Simulation summary

crystal	space group	method	plasma frequency [eV]	rms Fermi velocity [×10⁵ m/s]	resistivity times mean free path [×10⁻¹⁶ Ω m²]	lowest plasma frequency [eV]	highest plasma frequency [eV]	resistivity times mean free path along best axis [×10⁻¹⁶ Ω m²]
YbRhSn	P-62m	DFT-r2SCAN	2.47	2.31	20.3	2.33	2.73	16.0
ScZr4Rh	C2/m, #12	DFT-r2SCAN	2.61	2.74	22.1	2.35	2.93	17.4
CaPd2In7	I4/mmm, #139	DFT-r2SCAN	5.64	9.52	15.3	4.97	5.95	13.8
FeCo2Ga4	I4/mmm	DFT-r2SCAN	2.89	3.71	25.1	2.81	2.94	23.3